Q: What does r²SCAN give for Ir₂Ga₅ intermetallic (space group C2/c)?
A: The bare Drude plasma energy is 2.95 eV, the minimum principal-axis bare plasma energy ħω_p,min is 2.05 eV, the first (lowest) plasmon energy is 17.01 eV, the solar absorptance αs (opaque) is 49 %, the luminous transmittance of a 10 nm thick film is 22 % and the energy width ΔE of the hyperbolic window is 0.06 eV.

Q: What does r2SCAN + spin-orbit coupling give for hole-type charge carriers in Zn₂InAsO₆ (space group C2/c)?
A: The Seebeck coefficient (1e+18 cm⁻³ doping, 600 K) is 849 μV K⁻¹, the Seebeck coefficient (1e+19 cm⁻³ doping, 600 K) is 651 μV K⁻¹, the Seebeck coefficient (1e+20 cm⁻³ doping, 600 K) is 453 μV K⁻¹ and the Seebeck coefficient (1e+21 cm⁻³ doping, 600 K) is 262 μV K⁻¹.

Task: estimate the r2SCAN with HSE06 band edges result for Ca on AlGaN2(0001) (remark: this method failed its lab check).
Answer: electron Schottky barrier -0.19 eV and hole Schottky barrier 4.38 eV

Task: estimate the r²SCAN result for YCu₂Au₄ intermetallic (space group I4/mmm).
Answer: interband contribution to ε2 at 0.5 eV 90, interband contribution to ε2 at 0.75 eV 45, interband contribution to ε2 at 1 eV 41, interband contribution to ε2 at 1.25 eV 37, interband contribution to ε2 at 1.5 eV 21 and interband contribution to ε2 at 2 eV 14